Calculated properties

Crystal, Symmetry, Functional, Result
tetragonal Ga3K, I-4m2, DFT-r2SCAN, K-projected ⟨ω_ph⟩ 98 cm⁻¹; Ga-projected ⟨ω_ph⟩ 140 cm⁻¹
rhombohedral Pd3MnO8, R-3m, DFT-r2SCAN, Mn-projected ⟨ω_ph⟩ 325 cm⁻¹; Pd-projected ⟨ω_ph⟩ 266 cm⁻¹; O-projected ⟨ω_ph⟩ 494 cm⁻¹